Calculated properties

| formula | symmetry | method | remark | result | expt. |
|---|---|---|---|---|---|
| Rb2Li2Mg3H3F7 | Immm | r2SCAN+rVV10 | - | density 3.28 g/cm³; energy above competing phases 31 meV/atom; cohesive energy 3.96 eV/atom | - |
| YNiTiS5 | P3 | r2SCAN+rVV10 | - | density 3.71 g/cm³; energy above competing phases 76 meV/atom; cohesive energy 5.10 eV/atom; states at Fermi level 0.21 per eV per atom | - |
| GeSe | P6_3mc | optB86b-vdW | - | density 5.14 g/cm³; energy above competing phases 38 meV/atom; states at Fermi level 0.08 per eV per atom | GeSe (orthorhombic, Pnma): density 5.529 g/cm³ |
| Sc4CoBi | C2/c | DFT-r2SCAN | - | density 5.49 g/cm³ | - |
| Pb2HgCrO6 | P-1 | r2SCAN+rVV10 | - | density 7.75 g/cm³; energy above competing phases -4 meV/atom; cohesive energy 4.23 eV/atom | - |
| LaRuSiO5 | C2/c | r2SCAN+rVV10 | - | density 5.96 g/cm³; energy above competing phases 98 meV/atom; cohesive energy 6.43 eV/atom | - |
| TiGaSn | Cmcm | DFT-r2SCAN | - | density 7.09 g/cm³; energy above competing phases 138 meV/atom; cohesive energy 3.84 eV/atom; states at Fermi level 0.68 per eV per atom | - |
| a-(SiO2)0.59(GeO2)0.41 | - | r2SCAN+rVV10 | a learned potential made the glass | density 2.869 g/cm³; Young's modulus 62.043 GPa; mean coordination of the cations 4.020; mean bond length 1.674 Å; formation energy -2.449 eV/atom | - |
| MgMnO2 | R-3m | DFT-r2SCAN | - | density 4.59 g/cm³; energy above competing phases 38 meV/atom; cohesive energy 5.06 eV/atom | - |
| Ag4MoO5 | I-4 | r2SCAN+U | - | density 6.04 g/cm³; energy above competing phases 33 meV/atom | - |
| Cs3Bi2F9 | P321 | DFT-r2SCAN | - | density 4.67 g/cm³ | - |
| Sr3P4 | Fdd2 | DFT-r2SCAN | - | density 3.52 g/cm³; energy above competing phases -17 meV/atom; cohesive energy 3.86 eV/atom | - |
| amorphous Ta44Hf32Y24 oxide | - | r2SCAN+rVV10 | a learned potential made the glass | density 7.95 g/cm³ | - |
| Zr2RhGe | P2_1/m | DFT-r2SCAN | - | density 7.859 g/cm³; mean distance to the nearest neighbour 2.684 Å; lattice constant a 5.491 Å; lattice constant b 3.984 Å; lattice constant c 7.386 Å; β of the conventional cell 110.6 ° | - |
| MgFeAl5 | P4/mmm | DFT-r2SCAN | - | density 3.15 g/cm³; energy above competing phases 68 meV/atom; cohesive energy 3.55 eV/atom; states at Fermi level 0.29 per eV per atom | - |
| amorphous 59SiO2·20.5Al2O3·20.5MgO | - | r2SCAN+rVV10 | a learned potential made the glass | density 2.67 g/cm³ | - |
| amorphous Hf78Si22 oxide | - | r2SCAN+rVV10 | a learned potential made the glass | density 7.709 g/cm³; Young's modulus 121 GPa; mean coordination of the cations 5.83; mean bond length 2.034 Å; formation energy -3.54 eV/atom | - |
| SnO | I4/m | r2SCAN+rVV10 | elastically unstable | density 5.23 g/cm³ | SnO (tetragonal, PbO (red) type, P4/nmm): density 6.25 g/cm³ |
| LiFeCo2 | P4/mmm | DFT-r2SCAN | - | density 6.77 g/cm³; energy above competing phases 281 meV/atom; cohesive energy 3.75 eV/atom; states at Fermi level 0.67 per eV per atom | - |
| HfTe6 | Cmcm | r2SCAN+D4 | - | density 6.37 g/cm³; energy above competing phases 49 meV/atom; states at Fermi level 0.33 per eV per atom | - |
| a-Zr0.47Al0.31Hf0.11Y0.11O1.486N0.203 | - | r2SCAN+rVV10 | a learned potential made the glass | density 5.42 g/cm³ | - |
| CuAl | Pnma | DFT-r2SCAN | - | density 5.67 g/cm³; cohesive energy 3.95 eV/atom; states at Fermi level 0.205 per eV per atom | CuAl (body-centered orthorhombic): density 5.13 g/cm³ |
| Fe5Pt | Cmmm | DFT-r2SCAN | - | density 10.47 g/cm³; energy above competing phases -6 meV/atom; cohesive energy 4.99 eV/atom; states at Fermi level 0.38 per eV per atom | - |
| Ti7V6 | R-3m | DFT-r2SCAN | - | density 5.27 g/cm³ | - |
| TaNb2Mo9 | Immm | DFT-r2SCAN | - | density 10.56 g/cm³; mean distance to the nearest neighbour 2.753 Å; lattice constant a 4.498 Å; lattice constant b 6.369 Å; lattice constant c 13.50 Å; mean distance from Nb to its 8 nearest neighbours 2.755 Å | - |
| Sr2Pt | Fm-3m | r2SCAN+rVV10 | - | density 6.30 g/cm³; energy above competing phases 1 meV/atom; cohesive energy 4.01 eV/atom; states at Fermi level 0.09 per eV per atom | - |
| amorphous Al62La38 oxide | - | r2SCAN+rVV10 | a learned potential made the glass | density 4.58 g/cm³ | - |
| orthorhombic perovskite PrRuO3 | - | DFT-r2SCAN | - | density 7.77 g/cm³; energy above competing phases 48 meV/atom | - |
| Li2BeO2 | P4_2/nmc | DFT-r2SCAN | - | density 2.45 g/cm³; energy above competing phases 242 meV/atom; cohesive energy 4.68 eV/atom | - |
| CsGaTe2 | C2/c | DFT-r2SCAN | - | density 4.52 g/cm³; energy above competing phases 23 meV/atom; cohesive energy 2.90 eV/atom | - |
| RuIr3 | P-6m2 | DFT-PBEsol | - | density 20.24 g/cm³; mean distance to the nearest neighbour 2.665 Å; lattice constant a 2.713 Å; lattice constant c 8.726 Å; mean distance from the Ir site to its 12 nearest neighbours 2.705 Å | - |
| V8Fe | I4/mmm | DFT-r2SCAN | - | density 6.61 g/cm³ | - |